Calculated properties

* Sn4SSeTe2 (space group Cmmm), at 4 GPa: r²SCAN (remark: doubtful) shortest center-to-vertex distance in the Sn coordination polyhedron 2.944 Å